Ag3Mg2F7 [No. 139] | r2SCAN shifted to the HSE06 gap | photon energy at which the direct absorption coefficient reaches 1 μm⁻¹ 4.40 eV | calculated absorption onset relative to the band gap 0.80 eV | photon energy at which the direct absorption coefficient reaches 10 μm⁻¹ 6.26 eV | absorption coefficient at 589 nm from direct transitions 0.00 per μm | η_max of an ideal 0.5 μm thick solar cell (direct transitions only) 0.0 %
a-Mo0.61Ti0.26Al0.13 | r²SCAN (remark: a learned potential made the glass; some cells are partly ordered) | density d 7.67 g/cm^3